| Crystal | Space group | System | Method | Remark | Result |
|---|---|---|---|---|---|
| Sc5SbS4 | Immm, No. 71 | - | r2SCAN, from the Fermi surface | - | mean plasma frequency 4.64 eV |
| C11H10AgN3O3 | P2/c, No. 13 | - | r2SCAN+rVV10 shifted to the HSE06 gap | - | onset of direct absorption at 1 per μm 4.01 eV; calculated onset above band gap 0.04 eV; onset of direct absorption at 10 per μm 4.08 eV; direct absorption at 589 nm 0.00 per μm; efficiency of an ideal solar cell 0.5 μm thick by direct absorption 0.0 % |
| erythrite (Co3(AsO4)2·8H2O) | - | - | r2SCAN+U+rVV10 | - | formation energy -1.2 eV/atom |
| Hf2Fe5GaB2 | Pbam, No. 55 | - | r2SCAN meta-GGA | - | largest spin moment within a sphere 1.89 μB; mean spin splitting in the top 1 eV of filled states 0.029 eV; mean spin splitting in the bottom 1 eV of empty states 0.030 eV; largest spin polarisation of a current 18 % |
| C14H32N2O8P2 | P-1, No. 2 | - | r2SCAN+rVV10 | - | volume 9 Å³/atom |
| IrCo8 | I4/mmm, No. 139 | (001) surface, 7.0 Å film | HSEsol | doubtful: the cells may be in different spin or electronic states, so their differences needn't come from the stated change | density of states within about 0.2 eV of the Fermi level 0.242 states/eV per atom; spin polarisation near the Fermi level -6.29 %; largest spin moment on one atom 2.188 μB |
| LaBiS3 | P21/m, No. 11 | at 600 K | r2SCAN+rVV10 | - | lattice thermal conductivity within one 100 nm grain (a) 0.69 W/(m K); lattice thermal conductivity within one 100 nm grain (b) 1.3 W/(m K); lattice thermal conductivity within one 100 nm grain (c) 0.91 W/(m K) |
| Mg2Cu3Zn | P63/mmc, No. 194 | - | r2SCAN meta-GGA | - | phonon-limited resistivity at 300 K 8 μΩ cm |
| amorphous As-Te-Se (39 at.% Te and 19 at.% Se, balance As) | - | - | r2SCAN+rVV10 | a learned potential made the glass | mean Born charge (As) 1.08 e; mean Born charge (Se) -1.38 e; mean Born charge (Te) -0.45 e |
| Be2SeS | P-4m2, No. 115 | - | r2SCAN meta-GGA | - | strongest infrared line 528 cm-1; strongest infrared line's intensity 1388 km/mol; total infrared intensity 2139 km/mol; highest polar longitudinal frequency 624 cm-1 |
| NaAlI4 | Pnma, No. 62 | - | r2SCAN+rVV10 | - | mean on site force constant (Na) 18 N/m; mean on site force constant (Al) 163 N/m; mean on site force constant (I) 62 N/m |
| MnZn6Ga2 | C2/m, No. 12 | - | r2SCAN meta-GGA | - | calculated band gap 0.0 eV |
| KY2CuS4 | Cmcm, No. 63 | - | r2SCAN meta-GGA | - | band centre from the valence band top (filled shells, S 3p) -2.97 eV |
| Ba3Y2Cu2PtO10 | C2/m, No. 12 | - | r2SCAN meta-GGA | - | net magnetic moment 0.0 μB/atom |
| NbN(100) (Fm-3m)/HfSe2(0001) (P-3m1) interface | - | - | r2SCAN+rVV10 with HSE06 band edges | this method failed a lab check: a barrier's change between two metals on one substrate | electron barrier 0.157 eV; hole barrier 0.842 eV |
| MgB2GeN4 | I-42m, No. 121 | +2.4% uniaxial strain along [100] | HISS | - | calculated band gap 5.1 eV |
| C10H6CoN6NaO8 | P-1, No. 2 | - | r2SCAN+rVV10 | - | elastic constant (C45) -9.4 GPa; elastic constant (C46) -4.9 GPa; elastic constant (C56) -1.3 GPa |
| Zn2SiO4-III | Pnma | +4.5% shear strain between [001] and [010] | DFT (PBEsol) | - | lowest optical phonon at the zone centre (negative if imaginary) 65.61 cm⁻¹ |
| Na2GaI3 | Immm | S substituting for I (site 2 of 2), 1 in 27 | HSE06 hybrid DFT | - | substitution energy 1.5 eV |
| Mn3Pt | P63/mmc, No. 194 | (10-10) surface | r2SCAN meta-GGA | - | surface energy 1.7 J/m2 |
| Co2PtPdCuSi | P-4m2 | 2 + 2 superlattice | r2SCAN meta-GGA | - | net magnetic moment 0.5 μB/atom |
| TaCu5Au4 | P4/mmm, No. 123 | - | r2SCAN meta-GGA | - | calculated band gap 0.0 eV |
| MoTc | Pm-3m, No. 221 | - | r2SCAN meta-GGA | - | volume 15 Å³/atom |
| Mn2NbV3O12 | P1, No. 1 | - | r2SCAN+U | - | mean electron effective mass 6.40 m_e |